[r2SCAN] IrCr4V5 in P4/mmm: Ir magnetic moment = 0.11 Bohr magnetons
[r2SCAN] NpAg3F8 in I4/mmm: Np magnetic moment = 2.28 Bohr magnetons
[r2SCAN] B2 CoTi: Ti magnetic moment = -0.27 Bohr magnetons, Co magnetic moment = 1.40 Bohr magnetons
[r2SCAN] RhNiFe2 in I4/mmm: Fe magnetic moment = 3.24 Bohr magnetons, Ni magnetic moment = 0.86 Bohr magnetons, Rh magnetic moment = 0.85 Bohr magnetons